Simulation summary

* monoclinic CaPtF6 (calcium hexafluoroplatinate) (space group C2/m, monoclinic): r2SCAN CBM effective mass 3.50 m_e
* NbNi (space group P21/m): PBEsol electron-phonon resistivity at 300 K 28.0 μΩ·cm [experimental value: NbNi (amorphous): resistivity = 195 μΩ cm (metallic glass)]
* hexagonal VNb3S6 (space group P6_322, hexagonal), dilute Sc solute: r2SCAN (remark: it replaces V; with a chemical potential of -2.85 eV for the replaced atom) ΔH_sol (elemental solute reference) -4.58 eV
* tetragonal NiCrTi2 (space group P4/mmm, tetragonal): r2SCAN ωp 4.43 eV, r.m.s. Fermi speed 3.46 ×10⁵ m/s, resistivity–mean free path product (ρλ) 9.43 ×10⁻¹⁶ Ω m², minimum plasma energy ħω_p 3.87 eV, largest intraband plasma frequency 4.69 eV, ρλ product along the best axis 8.54 ×10⁻¹⁶ Ω m²